{"compound": "rhombohedral VPbO2", "space_group": "R-3m", "system": "under uniaxial strain of -1% in the [11-20] direction", "method": "SevenNet-l3i5 (machine-learned potential)", "energy relative to the unstrained structure [meV/atom]": 0.113, "σ (uniaxial, tension positive) [GPa]": -0.328}
{"compound": "rhombohedral BaSiO3 (barium metasilicate)", "space_group": "R-3m", "system": "(0001) biaxial strain, ε∥ = +1.5%, ε⊥ = 0", "method": "DFT-HSE06", "remark": "doubtful: two programs disagree under PBEsol", "energy relative to the unstrained structure [meV/atom]": 5.433}
{"compound": "tetragonal ScTaO4 (scandium tantalate)", "space_group": "I-4m2", "system": "under uniaxial strain of -0.75% in the [001] direction", "method": "DFT-r2SCAN", "energy relative to the unstrained structure [meV/atom]": 0.373, "σ (uniaxial, tension positive) [GPa]": -1.027}
{"compound": "orthorhombic Sc3Pt2Ga", "space_group": "Immm", "system": "(010)-plane biaxial strain: +1%", "method": "SevenNet-0 (machine-learned potential)", "energy relative to the unstrained structure [meV/atom]": 1.291, "average of the two in-plane principal stresses (tension taken as positive) [GPa]": 1.048}
{"compound": "rhombohedral Na2ZrSeO6", "space_group": "R-3", "system": "(0001)-plane biaxial strain: +2%", "method": "PET-OMat-S (machine-learned potential)", "energy relative to the unstrained structure [meV/atom]": 7.687, "average of the two in-plane principal stresses (tension taken as positive) [GPa]": 5.300}
{"compound": "rhombohedral Sn2Ge5Te7", "space_group": "R-3m", "system": "under uniaxial strain of -2% in the [0001] direction", "method": "DFT-PBEsol", "energy relative to the unstrained structure [meV/atom]": 2.270, "σ (uniaxial, tension positive) [GPa]": -1.281}
{"compound": "rhombohedral InAl4PAs4", "space_group": "R3m", "system": "under uniaxial strain of -0.75% in the [0001] direction", "method": "SevenNet-l3i5 (machine-learned potential)", "energy relative to the unstrained structure [meV/atom]": 0.415, "σ (uniaxial, tension positive) [GPa]": -0.740}
{"compound": "monoclinic V3SnO8", "space_group": "P2", "system": "(100)-plane biaxial strain: +0.75%", "method": "MACE-MPA-0 (machine-learned potential)", "energy relative to the unstrained structure [meV/atom]": 0.911, "average of the two in-plane principal stresses (tension taken as positive) [GPa]": 1.801}
{"compound": "trigonal Fe2Pt7", "space_group": "P-31m", "system": "under uniaxial strain of +1.5% in the [0001] direction", "method": "MACE-MPA-0 (machine-learned potential)", "energy relative to the unstrained structure [meV/atom]": 2.789, "σ (uniaxial, tension positive) [GPa]": 3.934}
{"compound": "β-ditantalum nitride", "system": "(0001)-plane biaxial strain: -0.75%", "method": "PET-OMat-S (machine-learned potential)", "energy relative to the unstrained structure [meV/atom]": 2.030, "average of the two in-plane principal stresses (tension taken as positive) [GPa]": -3.253}
{"compound": "A15 Zr3Au", "space_group": "Pm-3n", "system": "(111)-plane biaxial strain: +1.5%", "method": "PET-OMat-S (machine-learned potential)", "energy relative to the unstrained structure [meV/atom]": 4.909, "average of the two in-plane principal stresses (tension taken as positive) [GPa]": 2.472}